| formula | symmetry | case | method | remark | result |
|---|---|---|---|---|---|
| Li2ThN2 | P-3m1 | bands: hse06, direction: fastest, kelvin: 300, field: 100, length: 50, height: 1.0 | ensemble Monte Carlo (on r2SCAN's valleys corrected by HSE06, with an input set by hand) | with an input chosen by hand | electron mobility parallel to the electric field (Monte Carlo) 48 cm2/V·s |
| SrZn2O3 | Immm | - | ensemble Monte Carlo (on r2SCAN's valleys corrected by HSE06) | - | electron mobility parallel to the electric field (Monte Carlo) 140 cm2/V·s; average electron energy at 300 kV/cm 0.153 eV; average electron transit velocity for the first 50 nm traveled in a 300 kV/cm field 1.69 10⁷ cm/s; electron drift velocity at 300 kV/cm 1.78 10⁷ cm/s |
| AlIn4LiSe3S5 | R3m | bands: hse06, direction: fastest, kelvin: 300, field: 100, length: 50, height: 0.12 | ensemble Monte Carlo (on r2SCAN's valleys corrected by HSE06, with an input set by hand) | with an input chosen by hand | electron mobility parallel to the electric field (Monte Carlo) 400 cm2/V·s |